{"compound": "triclinic Pb2Hg4Se3S3", "space_group": "P1", "method": "HISS+SOC", "remark": "doubtful: it relaxed to a cell whose proportions differ from the given one's by over 8%", "volume of the conventional unit cell [Å³]": 355.7, "number of atoms in the cell": 12, "volume per atom [Å³]": 29.64}
{"compound": "tetragonal BaRh2GaAs", "space_group": "I4mm", "method": "HISS+SOC", "volume of the conventional unit cell (Z = 2) [Å³]": 210.0}
{"compound": "monoclinic BiCuO2", "space_group": "P2_1/m", "method": "r2SCAN+U+rVV10", "volume of the conventional unit cell [Å³]": 126.1, "number of atoms in the cell": 8, "volume per atom [Å³]": 15.76}
{"compound": "rhombohedral Ba5La3S8", "space_group": "R-3m", "method": "r2SCAN", "volume of the conventional unit cell (hexagonal axes, 48 atoms) [Å³]": 1424}
{"compound": "trigonal SnSi3", "space_group": "P3m1", "method": "GFN1-xTB (tight binding)", "volume of the conventional unit cell [Å³]": 290.2, "number of formula units Z": 3}
{"compound": "tetragonal Rb2Cu2TiS4", "space_group": "P4_2/mcm", "method": "vdW-DF3-opt2", "volume of the conventional unit cell [Å³]": 405.0, "number of atoms in the cell": 18}
{"compound": "Ba2SnO4", "space_group": "Pbam", "method": "PET-OMat-S (machine-learned potential)", "volume of the conventional unit cell (14 atoms) [Å³]": 246.3}
{"compound": "Pb2SbF", "space_group": "P4/mmm", "method": "SevenNet-0 (machine-learned potential)", "volume of the conventional unit cell (4 atoms) [Å³]": 113.5}
{"compound": "tetragonal MnAg2Au9", "space_group": "P4/mmm", "method": "r2SCAN", "volume of the conventional unit cell (Z = 1) [Å³]": 207.6}
{"compound": "hexagonal LaAgNi", "space_group": "P-6m2", "method": "vdW-DF", "volume of the conventional unit cell [Å³]": 70.67, "number of atoms in the cell": 3}
{"compound": "cubic SrAc3", "space_group": "Pm-3m", "method": "PBE", "volume of the conventional unit cell (Z = 1) [Å³]": 186.0, "volume per atom [Å³]": 46.50}
{"compound": "trigonal LaLuO3", "space_group": "P3m1", "method": "PBEsol", "volume of the conventional unit cell [Å³]": 71.43, "number of formula units Z": 1, "volume per atom [Å³]": 14.29}